Calculated properties

PBE run on ZrS (space group P4/nmm) finished: unit-cell volume (Z = 2) = 71.96 Å³, volume per atom = 17.99 Å³
HSEsol run on AuIn17S36Sb6 (space group Pm) finished: volume of the conventional unit cell = 1383 Å³, number of formula units Z = 1, volume per atom = 23.05 Å³
r2SCANh run on Ga24In7N32Pb (space group P-43m) finished: unit cell volume (Z = 1) = 790.4 Å³, volume per atom = 12.35 Å³
r2SCAN run on Cd5SSe3Te (space group R3m) finished: cell volume V (hexagonal axes) = 879.6 Å³, number of formula units Z = 3, volume per atom = 29.32 Å³
r2SCAN run on Ba3Nb4O12 (space group P4/mmm) finished: conventional cell volume = 266.4 Å³, number of atoms in the cell = 19
r2SCAN run on HfZrTi6N8 (space group Fmmm) finished: unit-cell volume (64 atoms) = 651.1 Å³
MACE-MPA-0 (machine-learned potential) run on CdS3Te2Zn4 (space group R3m) finished: unit cell volume (hexagonal axes) = 752.7 Å³, number of atoms in the cell = 30
PBEsol run on AgH2LiO2 (space group Pm) finished: unit cell volume = 60.99 Å³, number of formula units Z = 1
PET-OMat-S (machine-learned potential) run on AlAsGaN (space group Pmc21) finished: unit cell volume (8 atoms) = 131.5 Å³
r2SCAN run on AuInNi2Sb (space group P3m1) finished: cell volume V (5 atoms) = 84.93 Å³, volume per atom = 16.99 Å³
PBEsol run on AlGa2InP3Sb (space group Pm) finished: unit-cell volume = 374.7 Å³, number of atoms in the cell = 16
r2SCAN+U run on Ca10CoCr9O40 (space group I-4m2) finished: conventional cell volume (Z = 2) = 1637 Å³
r2SCAN run on BaCu2Si (space group P63/mmc) finished: unit cell volume = 169.8 Å³, number of formula units Z = 2
r2SCAN run on Ga2PSb (space group P-4m2) finished: conventional cell volume = 97.18 Å³, number of atoms in the cell = 4
SevenNet-l3i5 (machine-learned potential) run on Na5HBr3F (space group Cm) finished: cell volume = 454.1 Å³, number of atoms in the cell = 20, volume per atom = 22.71 Å³
r2SCAN run on TiPdNi2Ge2 (space group P4mm) finished: cell volume (Z = 1) = 83.04 Å³, volume per atom = 13.84 Å³
r2SCAN+rVV10 run on 2H-tin(IV) sulfide finished: volume of the conventional unit cell (Z = 1) = 69.10 Å³
r2SCAN+rVV10 run on Co3Ge2Ru3Si (space group P-62m) finished: unit cell volume = 115.0 Å³, number of formula units Z = 1
PBE+D3(BJ) run on lutetium monotelluride (space group P-6m2) finished: cell volume V = 53.52 Å³, number of atoms in the cell = 2, volume per atom = 26.76 Å³
HSE06 run on Hf5CoZn4 (space group P4/mmm) finished: unit cell volume = 174.5 Å³, number of formula units Z = 1, volume per atom = 17.45 Å³
PBE run on C3GeSi4 (space group Pm) finished: volume of the unit cell (Z = 1) = 106.3 Å³
PET-OMat-S+D3(BJ) (machine-learned potential) run on GeSSe (space group Pc) finished: unit-cell volume = 294.9 Å³, number of formula units Z = 4
r2SCAN run on Dy2Ge3Pt9 (space group C2/c) finished: volume of the conventional unit cell (56 atoms) = 935.8 Å³
PBEsol run on BaS5Sr4 (space group I4/mmm) finished: conventional cell volume = 554.5 Å³, number of atoms in the cell = 20